crystal & symmetry & method & remark & result \\
\hline
Al₂BaS₂Se₂ & Cccm & PBEsol+D3(BJ) & - & volume of the unit cell 717.5 Å³; number of atoms in the cell 28 \\
Lu3ThV4O12 & Pm & r2SCAN & - & volume of the unit cell (Z = 1) 225.8 Å³ \\
RhCa₂O₄ & I4/mmm & r2SCAN & doubtful: two programs disagree under PBEsol & volume of the unit cell 175.7 Å³; number of formula units Z 2 \\
MoTa₅ & Cmmm & r2SCAN+rVV10+SOC & - & volume of the unit cell (12 atoms) 209.1 Å³ \\